DFT results

r²SCAN gives Cd2HgS2Te [P3m1, trigonal] a volume of the conventional unit cell (Z = 2) of 343.2 Å³.
MACE-MPA-0 (machine-learned potential) predicts that NiScAs [F-43m, cubic] has a volume of the conventional unit cell (12 atoms) of 197.1 Å³.